DFT results

Within r²SCAN+rVV10 shifted to the HSE06 gap, Tl$_{3}$Pm$_{2}$TbTe$_{6}$ [C2/m, #12] (remark: 4f levels left out) is found to have a theoretical onset–gap separation (E$_{onset}$ − E$_{gap}$) of 1.30 eV, a lowest photon energy with direct absorption coefficient α$_{dir}$ ≥ 10 μm⁻¹ of 2.76 eV, an α at 589 nm (direct transitions only) of 0.12 per μm and an ideal solar cell efficiency for a 0.5 μm thick absorber with direct absorption only of 5.9 %. Mn2Ti2O7 [C2/m] was studied in r²SCAN+U shifted to the HSE06 gap, where its theoretical onset–gap separation (E$_{onset}$ − E$_{gap}$) equals 0.49 eV, its lowest photon energy with direct absorption coefficient α$_{dir}$ ≥ 10 μm⁻¹ equals 2.10 eV and its ideal solar cell efficiency for a 0.5 μm thick absorber with direct absorption only equals 14.9 %. Rb$_{3}$La$_{3}$CeS$_{8}$ [R$\bar{3}$m, #166] was studied in r²SCAN+rVV10 shifted to the HSE06 gap, where its theoretical onset–gap separation (E$_{onset}$ − E$_{gap}$) equals 0.20 eV, its lowest photon energy with direct absorption coefficient α$_{dir}$ ≥ 10 μm⁻¹ equals 2.93 eV, its α at 589 nm (direct transitions only) equals 0.00 per μm and its ideal solar cell efficiency for a 0.5 μm thick absorber with direct absorption only equals 6.7 %. Within r²SCAN shifted to the HSE06 gap, Hf$_{2}$Ni$_{2}$GaBi [I$\bar{4}$2d, #122] is found to have a theoretical onset–gap separation (E$_{onset}$ − E$_{gap}$) of 0.55 eV, a lowest photon energy with direct absorption coefficient α$_{dir}$ ≥ 10 μm⁻¹ of 1.42 eV, an α at 589 nm (direct transitions only) of 49 per μm and an ideal solar cell efficiency for a 0.5 μm thick absorber with direct absorption only of 7.9 %.